PBE predicts that Tb2Co3Ga9 (Cmcm) has a volume of the unit cell (Z = 4) of 892.6 Å³.

r²SCAN predicts that Cu5ZnIn2 (P4/mmm) has a unit cell volume (Z = 1) of 113.1 Å³.